crystal & symmetry & functional & E_mix (ref. Hf₃S₅Se and Sn₃S₅Se, both Cm) [meV per atom] \\
\hline
HfSn2S5Se & Cm & HSE06+D3 & 29.05 \\